MgV6O5F19 (space group P1) by r2SCAN+U+rVV10 → E above hull 60 meV/atom, density 3.34 g/cc
C13H8AgF3N2O3S2 (space group P-1) by HSE → calculated minimum direct energy gap 3.45 eV, calculated electronic band gap E_g with SOC included 3.39 eV
Ca2Sc2Si2O (space group I4/mmm) by r²SCAN → optical absorption per unit volume of a small spherical particle in water between 400 and 700 nm 15 μm²/μm³, optical absorption per unit volume of a small spherical particle in water between 700 and 1350 nm 5.0 μm²/μm³
RbCu2(CN)3·H2O (space group P2_1/c) by r2SCAN+rVV10 → DOS effective mass m_d* of the conduction band 1.8 m_0, N_c at room temperature 6.1e+19 cm⁻³, ΔE to next CB 0.01 eV, effective hole mass 2.7 m_0, valence band DOS mass 7.6 m_0, effective density of states for holes at room temperature 5.2e+20 cm⁻³